Calculations on La8Rh5Co in No. 82 with PBEsol+DMFT yield a largest lasting moment of a d shell in the paramagnet of 0.186 μB and a largest instantaneous moment of a d shell of 1.419 μB. With r2SCAN+rVV10, we obtain for KCaPrBr6 in No. 163 a volume of 36.7 Å³ per atom. Calculations on La2Pt4AlSi3 in P-4m2 with r2SCAN yield a plasma frequency of 4.26 eV, a rms Fermi velocity of 5.08 ×10⁵ m/s, a resistivity times mean free path of 14.5 ×10⁻¹⁶ Ω m², a lowest plasma frequency of 2.13 eV, a highest plasma frequency of 4.99 eV and a resistivity times mean free path along best axis of 10.6 ×10⁻¹⁶ Ω m². With r2SCAN, we obtain for Hf4PdCuP2 in No. 6 a volume of 17.0 Å³ per atom. With HSE06, we obtain for IrNiPb4 in No. 123 a theoretical band gap of 0.00 eV. Calculations on Sc2MnSi in No. 38 with r2SCAN yield a theoretical band gap of 0.00 eV. With PBEsol, we obtain for Ta3MoN2 in No. 156 a density of states within about 0.2 eV of the Fermi level of 0.494 states/eV per atom, a shear modulus (Hill average) of 116.5 GPa, a Young's modulus (Hill average) of 307.7 GPa, an elastic constant C11 of 442.5 GPa, an elastic constant C12 of 145.1 GPa and an elastic constant C13 of 242.3 GPa. With r2SCAN+rVV10, we obtain for FeSb2Se4 in No. 12 a nearest neighbours (Fe–Se) of 2.54 Å and a nearest neighbours (Sb–Se) of 2.63 Å. With r2SCAN+U, we obtain for Ni2MnPtO8 in No. 10 a plasma frequency of 1.89 eV, a rms Fermi velocity of 2.23 ×10⁵ m/s, a resistivity times mean free path of 34.1 ×10⁻¹⁶ Ω m², a lowest plasma frequency of 1.44 eV, a highest plasma frequency of 2.47 eV and a resistivity times mean free path along best axis of 21.8 ×10⁻¹⁶ Ω m². Calculations on Sc3As2S in No. 164 (+3.6% (0001) biaxial strain, out-of-plane dimension fixed) with LDA yield a lowest optical phonon at the zone centre (negative if imaginary) of 111.2 cm⁻¹. With r2SCAN+rVV10, we obtain for Ca2TeAt2 in P-3m1 an electron mass (in the ab plane) of 0.45 m_e and an electron mass (along c) of 0.98 m_e. Calculations on LiScSiO4(100) surface in No. 62 (top layer Sc, then 2 O) with r2SCAN yield an outer atoms move out from slab middle (Sc) of -0.35 Å. Calculations on C20H17N3O3 in No. 1 with r2SCAN+rVV10 yield a nearest neighbours (H–N) of 1.06 Å, a nearest neighbours (C–H) of 1.08 Å, a nearest neighbours (O–N) of 1.24 Å, a nearest neighbours (C–N) of 1.34 Å and a nearest neighbours (C–C) of 1.39 Å. Calculations on electron carriers in ZnCo2Se4 in No. 227 with HSE06+SOC yield a Seebeck coefficient at 300 K (doping 1e+18 per cm³) of -643 μV/K, a Seebeck coefficient at 300 K (doping 1e+19 per cm³) of -445 μV/K, a Seebeck coefficient at 300 K (doping 1e+20 per cm³) of -251 μV/K and a Seebeck coefficient at 300 K (doping 1e+21 per cm³) of -88 μV/K. Calculations on MgCrP2O7 in No. 5 with r2SCAN+U yield a bulk modulus of 121 GPa. With r2SCAN+rVV10 shifted to the HSE06 gap, we obtain for CsKSeS in No. 156 a theoretical onset above band gap of 0.42 eV, an onset of direct absorption at 10 per μm of 4.10 eV, a direct absorption at 589 nm of 0.00 per μm and an efficiency of an ideal solar cell 0.5 μm thick by direct absorption of 8.1 %. With r2SCAN, we obtain for TaNiIrAl in No. 216 an electrons per atom (filled shells, Al 3p) of 2.5 and a band centre from the Fermi level (filled shells, Al 3p) of -4.37 eV. With r2SCAN, we obtain for Ca3NiZn3 in C2/m a bulk modulus of 42 GPa. Calculations on La2Ni4InSi3 in No. 115 with r2SCAN yield a permittivity at 633 nm (ε1) of -1.2 and a permittivity at 633 nm (ε2) of 14. With r2SCAN+rVV10, we obtain for YScBiTe in No. 160 a plasma frequency of 2.18 eV, a rms Fermi velocity of 3.83 ×10⁵ m/s, a resistivity times mean free path of 41.3 ×10⁻¹⁶ Ω m², a lowest plasma frequency of 1.69 eV, a highest plasma frequency of 2.39 eV and a resistivity times mean free path along best axis of 34.5 ×10⁻¹⁶ Ω m². With HSE06, we obtain for a gallium atom occupying a tungsten lattice site (GaW) in HfWSi in No. 62 (site fraction 1/8) a substitution energy of 1.24 eV. Calculations on the Bi(0001)/WSSe monolayer (Se side down) junction with r2SCAN+rVV10 with HSE06 band edges (remark: this method failed a lab check: a barrier's change between two contacts, against spectra) yield an electron barrier of 0.549 eV and a hole barrier of 1.38 eV. With r2SCAN, we obtain for MgNiN in No. 123 a bulk modulus of 140 GPa. Calculations on Ba4In2Te2S5 in No. 127 (temperature: 600 K) with r2SCAN+rVV10 yield a lattice thermal conductivity of 0.75 W/(m K), an isotopically pure lattice thermal conductivity of 0.75 W/(m K), a lattice thermal conductivity in 100 nm grains of 0.64 W/(m K), a lattice thermal diffusivity of 0.54 mm²/s, an isochoric heat capacity of 1.38 MJ/(m³ K) and a heat capacity weighted anharmonic linewidth percent of frequency of 5.3.